tetragonal Pt$_2$ErSi$_2$ [P4/nmm] by r²SCAN → permittivity at 633 nm (ε1) -2.1, permittivity at 633 nm (ε2) 11